Task: estimate the HSE06 result for a random mixed crystal of FeSi0.733Ti0.267 [Pm-3m].
Answer: theoretical band gap E_g 1.04 eV

Task: estimate the PBEsol result for GaAl2N2As [Cm] (on the lattice of GaAl2N2P).
Answer: theoretical band gap E_g 0.00 eV

Task: estimate the HSE06 result for CuHTe [P-1].
Answer: theoretical band gap E_g 0.00 eV

Task: estimate the HSE06 result for Ag3InAl2Se6 [I-4].
Answer: theoretical band gap E_g 1.81 eV

Q: What does TASK give for Ga5AlB2N8 [P3m1] (at 12 GPa)?
A: The theoretical band gap E_g is 3.96 eV.

Task: estimate the TPSS result for C16H8N2 [P-1] (at 4 GPa).
Answer: theoretical band gap E_g 1.24 eV

Q: What does HISS give for TiMoReS6 [Cm] (at 3 GPa)?
A: The theoretical band gap E_g is 0.00 eV.

Task: estimate the r²SCAN0 result for SrBi2O6 [P-31m] (on the r2SCAN structure).
Answer: theoretical band gap E_g 3.75 eV
Measurements on it find an optical gap of 2.0 eV (diffuse reflectance).

Q: What does r2SCAN give for Sr4IrZn [C2/c]?
A: The theoretical band gap E_g is 0.00 eV.

Task: estimate the HSE06 result for Ca2Al(SO4)2ClF2·4H2O [I4/m].
Answer: theoretical band gap E_g 7.27 eV

Q: What does DD-r²SCANH give for orthorhombic perovskite KNbO3 (+1.6% biaxial strain in the (010) plane)?
A: The theoretical band gap E_g is 4.11 eV.

Task: estimate the r²SCAN+U result for Ca2FeTaO6 [P2_1/c].
Answer: theoretical band gap E_g 2.71 eV

Task: estimate the HSE06 result for ordered Ge0.125Si0.875 [Pmm2] (+3% uniaxial strain along [001], other dimensions held).
Answer: theoretical band gap E_g 1.03 eV

Q: What does LDA give for ordered Ta1.5Nb0.5W3Co [Immm]?
A: The theoretical band gap E_g is 0.00 eV.

Task: estimate the evGW0@r²SCAN result for ordered Mg0.25Hg0.5Zn0.25Te [R3m].
Answer: theoretical band gap E_g 1.06 eV

Task: estimate the r²SCAN+U result for FePtO3 [R-3].
Answer: theoretical band gap E_g 1.35 eV

Task: estimate the GW (G0W0@r²SCAN) result for Ba3HfZr2O9 [P-3m1].
Answer: theoretical band gap E_g 5.33 eV

Q: What does HSE06 give for Li3SbSe4 [Pna2_1]?
A: The theoretical band gap E_g is 2.27 eV.

Q: What does r²SCAN+rVV10 give for KGa3Te8Cl12 [R32]?
A: The theoretical band gap E_g is 1.56 eV.

Q: What does HSE06 give for Na5Cr(PO4)2F2 [P-3]?
A: The theoretical band gap E_g is 5.25 eV.

Q: What does HSE06 give for LiScAlBiO6 [R3] (+1.5% uniaxial strain along [1-100])?
A: The theoretical band gap E_g is 2.73 eV.

Q: What does r2SCAN give for Cu3AgGa2Al2Te8 [C2] (+1.6% biaxial strain in the (001) plane, other dimensions held)?
A: The theoretical band gap E_g is 0.32 eV.

Task: estimate the HSE06 result for Na12Mg2W3O17 [P-1].
Answer: theoretical band gap E_g 4.31 eV

Q: What does HSE06 give for ZnCo2Te4 [Fd-3m]?
A: The theoretical band gap E_g is 0.25 eV.

Q: What does LAK give for Bi2Te2O7 [C2/m] (+2% uniaxial strain along [100])?
A: The theoretical band gap E_g is 3.20 eV.

Task: estimate the r2SCAN result for V4WMn5 [P4/mmm].
Answer: theoretical band gap E_g 0.00 eV

Q: What does r2SCAN give for Sc4GaC2Bi [P-6m2]?
A: The theoretical band gap E_g is 0.00 eV.

Task: estimate the HSE06 result for BaMoPO6 [P-31c].
Answer: theoretical band gap E_g 2.34 eV

Q: What does r2SCAN give for Hf4RhZn3 [P4/mmm]?
A: The theoretical band gap E_g is 0.00 eV.

Task: estimate the HSE06 result for AmSe2I2 [P-1].
Answer: theoretical band gap E_g 0.49 eV

Task: estimate the mTASK result for BiGaO3 [R3c].
Answer: theoretical band gap E_g 4.51 eV

Q: What does HSE06 give for K2NaPO4 [I-4]?
A: The theoretical band gap E_g is 5.94 eV.